First-principles data

We ran PBEsol on NiSi2P3 [Imm2] (+3% uniaxial strain along [100]) (remark: without LO-TO splitting) and found that its maximum zone-center phonon frequency (no LO-TO splitting) is 499 1/cm.
When CaCu5-type Pt5Sr is calculated with PBEsol (remark: without LO-TO splitting), the maximum zone-center phonon frequency (no LO-TO splitting) is 215 1/cm.
When BiNaSSe [R3m] is calculated with r2SCAN (remark: without LO-TO splitting), the maximum zone-center phonon frequency (no LO-TO splitting) is 226 1/cm.
When RaAuSeF [P4/nmm] is calculated with LDA (remark: without LO-TO splitting), the maximum zone-center phonon frequency (no LO-TO splitting) is 255 1/cm.